According to r²SCAN, SrSc<sub>2</sub>In<sub>3</sub> (No. 123) has a zz component of the Sr electric-field-gradient tensor in its principal axis system of -3.10 ×10²¹ V/m², an EFG asymmetry parameter η at the Sr site of 0.00, a magnitude of e²qQ/h at the Sr site of 22.8 MHz, a highest nuclear quadrupole resonance frequency of strontium of 3.81 MHz, a zz component of the Sc electric-field-gradient tensor in its principal axis system of 0.87 ×10²¹ V/m² and an EFG asymmetry parameter η at the Sc site of 0.00.
According to r2SCAN+rVV10, Cs<sub>3</sub>RbAu<sub>6</sub>S<sub>5</sub> (No. 157) has an E above hull of 8 meV/atom, an atomization energy per atom of 3.49 eV per atom, a mass density of 6.53 g/cc and a formation energy per atom including spin-orbit coupling of -0.714 eV per atom.
At the r²SCAN level, Ag<sub>3</sub>RuBr<sub>8</sub> (No. 21) shows a mean local plus induced spin moment per Ru atom of 2.26 μ_B.
According to r²SCAN, Eu<sub>2</sub>YbSbO<sub>6</sub> (No. 14) has an E above hull of 6 meV/atom, an atomization energy per atom of 5.47 eV per atom, a mass density of 8.36 g/cc and a formation energy per atom including spin-orbit coupling of -2.876 eV per atom.
According to r²SCAN, Sr<sub>3</sub>Pd<sub>2</sub>Ga<sub>3</sub> (No. 63) has a maximum ρλ over the transport axes of 78.6 ×10⁻¹⁶ Ω m².
At the r²SCAN level, GdCu<sub>4</sub>Au (No. 216) shows a volume-specific absorption cross-section σ<sub>abs</sub>/V of a small sphere in H₂O (400–700 nm) of 16 μm²/μm³ and a volume-specific absorption cross-section σ<sub>abs</sub>/V of a small sphere in H₂O (700–1350 nm) of 9.0 μm²/μm³.
At the r²SCAN level, BaAu<sub>5</sub>In (No. 166) shows an ε<sub>2</sub>^inter(3 eV) of 9.4 and an ε<sub>2</sub>^inter(5 eV) of 4.4.
According to HSE, EuRhTeO<sub>6</sub> (No. 163) has a calculated electronic band gap of 1.5 eV.
At the r²SCAN level, a (10-11)-oriented surface of La<sub>2</sub>Fe<sub>2</sub>Co<sub>15</sub> (No. 166) shows a surface energy per unit area of 1.6 J m-2.
According to r2SCAN+rVV10, RbGe<sub>3</sub>P<sub>3</sub> (No. 26) has an E above hull of 16 meV/atom, an atomization energy per atom of 3.62 eV per atom and a mass density of 3.57 g/cc.
According to r²SCAN, PrMg<sub>2</sub>Cu<sub>9</sub> (No. 194) has a zz component of the Mg electric-field-gradient tensor in its principal axis system of -0.03 ×10²¹ V/m².
At the HSE level, Li2Al2SeTe3 (C2) shows a cell volume per atom of 28 Å^3/atom.
At the r2SCAN+U level, NaPbMnO<sub>4</sub> (No. 74) shows a size of the spin moment per manganese atom with spin-orbit interaction included of 3.41 μ_B.
At the r2SCAN+rVV10 level, Ba4PdP (P2/m) shows an average net Bader charge per Ba atom of 0.87 e, an average net Bader charge per Pd atom of -1.59 e and an average net Bader charge per P atom of -1.89 e.
At the r2SCAN+rVV10 level, YScO<sub>3</sub>(100) on top of Si(100), lattice match 4 shows an interface separation energy of 1.53 J m-2, a minimum interfacial distance of 1.71 Å and an interface dipole Δ of -2.05 eV.
At the r2SCAN+U level, MnInO<sub>3</sub> (No. 11) shows a net magnetic moment μ of 0.0 μB/atom.
According to r²SCAN, a (221)-oriented surface of A15 Ta<sub>3</sub>Sn has an E<sub>vac</sub> − E<sub>F</sub> of 4.0 eV.
According to GGA-PBEsol, Nb on the Al site in V<sub>3</sub>Al (No. 223) (doped with 25% niobium) has a DOS near E<sub>F</sub> (about ±0.4 eV) of 1.258 states/eV per atom.
At the r²SCAN level, Ho<sub>2</sub>Cu<sub>2</sub>In (No. 127) shows a vibrational free energy at 50 K of 19 meV/atom, a vibrational free energy at 100 K of 13 meV/atom, a vibrational free energy at 200 K of -15 meV/atom, a vibrational free energy at 298 K of -54 meV/atom, a vibrational free energy at 600 K of -219 meV/atom and a vibrational free energy at 1000 K of -498 meV/atom.
At the rev-vdW-DF2 level, BiSbSe<sub>4</sub> (No. 12) shows a cell volume per atom of 27 Å^3/atom.
At the r²SCAN level, Tl<sub>2</sub>Ni(CN)<sub>4</sub> (No. 14) shows a n(Tl 6s) per atom summed over filled states of 1.9, a mean energy of the filled thallium 6s states measured from the valence band edge of -2.98 eV, a n(Tl 6p) per atom summed over filled states of 0.6, a mean energy of the filled thallium 6p states measured from the valence band edge of -3.51 eV, a n(Ni 3d) per atom summed over filled states of 8.6 and a mean energy of the filled nickel 3d states measured from the valence band edge of -1.78 eV.
According to r²SCAN, Rb2NaRuF6 (Fm-3m) has a zz component of the F electric-field-gradient tensor in its principal axis system of 11.7 ×10²¹ V/m² and an EFG asymmetry parameter η at the F site of 0.00.
According to r²SCAN, V<sub>2</sub>Al<sub>3</sub> (No. 12) has a cell volume per atom of 14 Å^3/atom.
At the HSE06 + SOC level, electron transport in CaAl<sub>2</sub>Te<sub>4</sub> (No. 125) shows a largest ratio of power factor to scattering time at 300 K with a thermopower of at least 100 μV/K in magnitude of 2.7 ×10¹⁰ W/(m K² s).
According to r²SCAN, La<sub>2</sub>HfO<sub>5</sub> (No. 62) (600 K) has a median mean free path (MFP) of heat-conducting phonons of 25 nm, a median group velocity of heat-carrying phonons of 2.5 km/s and a τ<sub>median</sub> of heat-conducting phonons of 10 ps.
At the r²SCAN level, SrRh4In2Ge4 (I-42m) shows a free-carrier plasma frequency of 1.00 eV, a Fermi velocity v<sub>F</sub> (rms) of 2.19 ×10⁵ m/s, a product of resistivity and mean free path of 124 ×10⁻¹⁶ Ω m², a minimum plasma frequency of 0.94 eV, a maximum plasma frequency of 1.12 eV and a ρλ product along the best axis of 120 ×10⁻¹⁶ Ω m².
At the r²SCAN level, BaRuZn2In (P4/mmm) shows a real relative permittivity (n² − k²) at 633 nm of 7.3 and an ε<sub>2</sub> at 633 nm of 11.
At the HSE level, Na3Bi2SbS6 (C2/m) shows a calculated E<sub>g</sub>^dir of 1.98 eV, a calculated band-gap energy (incl. SOC) of 1.23 eV and a calculated direct gap E<sub>g</sub>,dir with spin-orbit coupling included of 1.55 eV.
At the r2SCAN + SOC level, Na<sub>5</sub>At<sub>4</sub>Cl (No. 139) shows a hole-band spin splitting of 0.00 meV, a spin-splitting parameter α of the valence band of 0.00 eV Å, a conduction-electron spin splitting of 0.00 meV and a spin-splitting parameter α of the conduction band of 0.00 eV Å.
According to r²SCAN, Tb2Ni12As7 (P-6) has a n(Tb 5d) per atom summed over filled states of 2.5, an E<sub>F</sub>-referenced center of mass of the occupied Tb 5d partial DOS of -3.32 eV, a n(Ni 3d) per atom summed over filled states of 8.9, an E<sub>F</sub>-referenced center of mass of the occupied Ni 3d partial DOS of -2.11 eV, a n(As 4s) per atom summed over filled states of 1.6 and an E<sub>F</sub>-referenced center of mass of the occupied As 4s partial DOS of -12.62 eV.
According to r²SCAN, Nb<sub>2</sub>BN (No. 63) has a superconducting gap Δ of 0.52 meV, a superconducting gap spread of 230 %, a London penetration length of 52 nm, a coherence length of 150 nm, a γ (with electron-phonon mass enhancement) of 4.2 mJ/(K² mol of formula units) and a DOS at E<sub>F</sub> summed over both spin channels of 0.28 per eV per atom.
At the r²SCAN level, Ca<sub>3</sub>RhP<sub>2</sub> (No. 62) shows a n(Rh 4d) per atom summed over filled states of 8.7, an E<sub>F</sub>-referenced center of mass of the occupied Rh 4d partial DOS of -2.39 eV, a n(P 3p) per atom summed over filled states of 4.6 and an E<sub>F</sub>-referenced center of mass of the occupied P 3p partial DOS of -2.81 eV.